Computed values

Ba3CrU2O9 [Cm, #8]
functional: r2SCAN+U
sizes of spin moments (with spin-orbit coupling, Cr): 2.44 μB
net spin moment (with spin-orbit coupling): 0.17 μB per formula unit

Yb3Ni6Si2 [Im-3m, #229]
functional: r2SCAN
sizes of spin moments (with spin-orbit coupling, Yb): 0.21 μB

SrMnAuP [P4/nmm, #129]
functional: r2SCAN
sizes of spin moments (with spin-orbit coupling, Mn): 3.60 μB

Sr3Co2Sn7 [Cmmm, #65]
functional: r2SCAN
sizes of spin moments (with spin-orbit coupling, Co): 1.06 μB

LiSnRuO4 [Imma, #74]
functional: r2SCAN
sizes of spin moments (with spin-orbit coupling, Ru): 0.25 μB
net spin moment (with spin-orbit coupling): 0.37 μB per formula unit

Ba3ScIr2O9 [P-3m1, #164]
functional: r2SCAN
sizes of spin moments (with spin-orbit coupling, Ir): 0.55 μB
net spin moment (with spin-orbit coupling): 2.57 μB per formula unit

Cs2NaGdSb2 [Ibam, #72]
functional: r2SCAN+rVV10
sizes of spin moments (with spin-orbit coupling, Gd): 7.09 μB

NpSe2Cl2 [C2/m, #12]
functional: r2SCAN+rVV10
sizes of spin moments (with spin-orbit coupling, Np): 2.97 μB

BiCo2O6 [P-31m]
functional: r2SCAN+U
sizes of spin moments (with spin-orbit coupling, Co): 0.19 μB
net spin moment (with spin-orbit coupling): 1.00 μB per formula unit

U2Mn3Si5 [P4/mnc, #128]
functional: r2SCAN
sizes of spin moments (with spin-orbit coupling, U): 1.99 μB
sizes of spin moments (with spin-orbit coupling, Mn): 2.12 μB

CrMnIr6 [P-6m2, #187]
functional: r2SCAN
sizes of spin moments (with spin-orbit coupling, Mn): 3.34 μB
net spin moment (with spin-orbit coupling): 0.71 μB per formula unit

K3CmO3 [Imma, #74]
functional: r2SCAN
sizes of spin moments (with spin-orbit coupling, Cm): 5.88 μB

HfNi4Pd [F-43m, #216]
functional: r2SCAN
sizes of spin moments (with spin-orbit coupling, Ni): 0.28 μB
net spin moment (with spin-orbit coupling): 0.90 μB per formula unit